ZnSnSb₂ (zinc tin antimonide) [I4̄2d, tetragonal] (evaluated at temperature T = 600 K) was studied in r²SCAN+rVV10, where its third-order anharmonic force in classically sampled thermal configurations as a percent of the harmonic force equals 27, its 4ph percentage of the scattering rate of heat-carrying modes equals 26 and its percentage contribution of tunneling to thermal conductivity equals 4. Within r²SCAN, CuInW₂O₈ [C2/c, monoclinic] (evaluated at temperature T = 300 K) is found to have a third-order anharmonic force in classically sampled thermal configurations as a percent of the harmonic force of 15, a 4ph percentage of the scattering rate of heat-carrying modes of 13 and a percentage contribution of tunneling to thermal conductivity of 12. Within r²SCAN+U, AlCrF₆ [R3̄, rhombohedral] (evaluated at temperature T = 300 K) is found to have a third-order anharmonic force in classically sampled thermal configurations as a percent of the harmonic force of 16, a 4ph percentage of the scattering rate of heat-carrying modes of 6 and a percentage contribution of tunneling to thermal conductivity of 2. Within r²SCAN, LuY₁₅O₂₄ [C2, monoclinic] (evaluated at temperature T = 300 K) is found to have a third-order anharmonic force in classically sampled thermal configurations as a percent of the harmonic force of 14, a 4ph percentage of the scattering rate of heat-carrying modes of 2 and a percentage contribution of tunneling to thermal conductivity of 6. Within r²SCAN, half-Heusler VCoSn (evaluated at temperature T = 600 K) is found to have a third-order anharmonic force in classically sampled thermal configurations as a percent of the harmonic force of 20, a 4ph percentage of the scattering rate of heat-carrying modes of 15 and a percentage contribution of tunneling to thermal conductivity of 2. Within r²SCAN, CaIn₂TiO₆ [R3, rhombohedral] (evaluated at temperature T = 600 K) is found to have a third-order anharmonic force in classically sampled thermal configurations as a percent of the harmonic force of 23, a 4ph percentage of the scattering rate of heat-carrying modes of 10 and a percentage contribution of tunneling to thermal conductivity of 17. Within r²SCAN, Ca2ScOsO6 [P21/c] (at 600 K) is found to have a third-order anharmonic force in classically sampled thermal configurations as a percent of the harmonic force of 22, a 4ph percentage of the scattering rate of heat-carrying modes of 12 and a percentage contribution of tunneling to thermal conductivity of 20. Within r²SCAN+U, Sr₆CoRu₂O₁₂ [C2/m, monoclinic] (evaluated at temperature T = 300 K) is found to have a third-order anharmonic force in classically sampled thermal configurations as a percent of the harmonic force of 16 and a 4ph percentage of the scattering rate of heat-carrying modes of 17. BaSi2O5 [Pnma] (at 300 K) was studied in r²SCAN, where its third-order anharmonic force in classically sampled thermal configurations as a percent of the harmonic force equals 14, its 4ph percentage of the scattering rate of heat-carrying modes equals 13 and its percentage contribution of tunneling to thermal conductivity equals 14. Within r²SCAN, SrAlSiN₃ [P2₁, monoclinic] (evaluated at temperature T = 300 K) is found to have a third-order anharmonic force in classically sampled thermal configurations as a percent of the harmonic force of 12, a 4ph percentage of the scattering rate of heat-carrying modes of 5 and a percentage contribution of tunneling to thermal conductivity of 2. PdP₂ (palladium diphosphide) [C2/c, monoclinic] (evaluated at temperature T = 600 K) was studied in r²SCAN, where its third-order anharmonic force in classically sampled thermal configurations as a percent of the harmonic force equals 19, its 4ph percentage of the scattering rate of heat-carrying modes equals 13 and its percentage contribution of tunneling to thermal conductivity equals 0.00. AgCrF6 [P-1] (at 300 K) was studied in r²SCAN+U, where its third-order anharmonic force in classically sampled thermal configurations as a percent of the harmonic force equals 19, its 4ph percentage of the scattering rate of heat-carrying modes equals 19 and its percentage contribution of tunneling to thermal conductivity equals 8. NdZnAsO [P4/nmm, tetragonal] (evaluated at temperature T = 600 K) was studied in r²SCAN, where its third-order anharmonic force in classically sampled thermal configurations as a percent of the harmonic force equals 26, its 4ph percentage of the scattering rate of heat-carrying modes equals 15 and its percentage contribution of tunneling to thermal conductivity equals 6. TaS₃ (tantalum trisulphide) [P2₁/m, monoclinic] (evaluated at temperature T = 600 K) was studied in r²SCAN+rVV10, where its third-order anharmonic force in classically sampled thermal configurations as a percent of the harmonic force equals 19, its 4ph percentage of the scattering rate of heat-carrying modes equals 15 and its percentage contribution of tunneling to thermal conductivity equals 8. Within r²SCAN, CuGa₅S₈ [P4̄2m, tetragonal] (evaluated at temperature T = 300 K) is found to have a third-order anharmonic force in classically sampled thermal configurations as a percent of the harmonic force of 18, a 4ph percentage of the scattering rate of heat-carrying modes of 9 and a percentage contribution of tunneling to thermal conductivity of 2. Within r²SCAN, LaZrSbO6 [P312] (at 600 K) is found to have a third-order anharmonic force in classically sampled thermal configurations as a percent of the harmonic force of 20, a 4ph percentage of the scattering rate of heat-carrying modes of 9 and a percentage contribution of tunneling to thermal conductivity of 13. Within r²SCAN, Ba2PtTiO6 [Fm-3m] (at 600 K) is found to have a third-order anharmonic force in classically sampled thermal configurations as a percent of the harmonic force of 22, a 4ph percentage of the scattering rate of heat-carrying modes of 9 and a percentage contribution of tunneling to thermal conductivity of 16. BaZn(CN₂)₂ [Pbca, orthorhombic] (evaluated at temperature T = 300 K) was studied in r²SCAN, where its third-order anharmonic force in classically sampled thermal configurations as a percent of the harmonic force equals 16. Y₂ZnS₄ [Pnma, orthorhombic] (evaluated at temperature T = 600 K) was studied in r²SCAN, where its third-order anharmonic force in classically sampled thermal configurations as a percent of the harmonic force equals 28, its 4ph percentage of the scattering rate of heat-carrying modes equals 13 and its percentage contribution of tunneling to thermal conductivity equals 14. Sr₃MgSi₂O₈ (tristrontium magnesium disilicate) [C2/c, monoclinic] (evaluated at temperature T = 600 K) was studied in r²SCAN, where its third-order anharmonic force in classically sampled thermal configurations as a percent of the harmonic force equals 20, its 4ph percentage of the scattering rate of heat-carrying modes equals 26 and its percentage contribution of tunneling to thermal conductivity equals 54. Within r²SCAN+rVV10, Ge₄Se₃S [P1̄, triclinic] (evaluated at temperature T = 300 K) is found to have a third-order anharmonic force in classically sampled thermal configurations as a percent of the harmonic force of 19, a 4ph percentage of the scattering rate of heat-carrying modes of 9 and a percentage contribution of tunneling to thermal conductivity of 3. Within r²SCAN, InGa₃O₆ [Cm, monoclinic] (evaluated at temperature T = 300 K) is found to have a third-order anharmonic force in classically sampled thermal configurations as a percent of the harmonic force of 15, a 4ph percentage of the scattering rate of heat-carrying modes of 11 and a percentage contribution of tunneling to thermal conductivity of 9. Within r²SCAN, AgCrTiS₄ [I2₁2₁2₁, orthorhombic] (evaluated at temperature T = 300 K) is found to have a third-order anharmonic force in classically sampled thermal configurations as a percent of the harmonic force of 19, a 4ph percentage of the scattering rate of heat-carrying modes of 13 and a percentage contribution of tunneling to thermal conductivity of 13. MgSnTeO₆ [P3̄1c, trigonal] (evaluated at temperature T = 600 K) was studied in r²SCAN, where its third-order anharmonic force in classically sampled thermal configurations as a percent of the harmonic force equals 18, its 4ph percentage of the scattering rate of heat-carrying modes equals 4 and its percentage contribution of tunneling to thermal conductivity equals 6. YAsO₃ [R3m, rhombohedral] (evaluated at temperature T = 600 K) was studied in r²SCAN, where its third-order anharmonic force in classically sampled thermal configurations as a percent of the harmonic force equals 21, its 4ph percentage of the scattering rate of heat-carrying modes equals 16 and its percentage contribution of tunneling to thermal conductivity equals 6. Within r²SCAN+U, NiMnO₂F₂ [P2/c, monoclinic] (evaluated at temperature T = 600 K) is found to have a third-order anharmonic force in classically sampled thermal configurations as a percent of the harmonic force of 21, a 4ph percentage of the scattering rate of heat-carrying modes of 9 and a percentage contribution of tunneling to thermal conductivity of 7. Mn₃PS₈ [R3̄m, rhombohedral] (evaluated at temperature T = 600 K) was studied in r²SCAN+rVV10, where its third-order anharmonic force in classically sampled thermal configurations as a percent of the harmonic force equals 22, its 4ph percentage of the scattering rate of heat-carrying modes equals 10 and its percentage contribution of tunneling to thermal conductivity equals 2. Within r²SCAN+rVV10, BiTeI (bismuth tellurium iodide) [P3m1, trigonal] (evaluated at temperature T = 600 K) is found to have a third-order anharmonic force in classically sampled thermal configurations as a percent of the harmonic force of 29, a 4ph percentage of the scattering rate of heat-carrying modes of 18 and a percentage contribution of tunneling to thermal conductivity of 4. AlGeSe [R3̄m, rhombohedral] (evaluated at temperature T = 600 K) was studied in r²SCAN+rVV10, where its third-order anharmonic force in classically sampled thermal configurations as a percent of the harmonic force equals 23, its 4ph percentage of the scattering rate of heat-carrying modes equals 16 and its percentage contribution of tunneling to thermal conductivity equals 1. Cu₃TaTeS₃ [R3m, rhombohedral] (evaluated at temperature T = 600 K) was studied in r²SCAN, where its third-order anharmonic force in classically sampled thermal configurations as a percent of the harmonic force equals 27, its 4ph percentage of the scattering rate of heat-carrying modes equals 17 and its percentage contribution of tunneling to thermal conductivity equals 4. TiPt₈ [I4/mmm, tetragonal] (evaluated at temperature T = 600 K) was studied in r²SCAN, where its third-order anharmonic force in classically sampled thermal configurations as a percent of the harmonic force equals 22 and its 4ph percentage of the scattering rate of heat-carrying modes equals 11. Ba₂Ca₂Sb₂O [I4/mmm, tetragonal] (evaluated at temperature T = 300 K) was studied in r²SCAN+rVV10, where its third-order anharmonic force in classically sampled thermal configurations as a percent of the harmonic force equals 16, its 4ph percentage of the scattering rate of heat-carrying modes equals 13 and its percentage contribution of tunneling to thermal conductivity equals 3.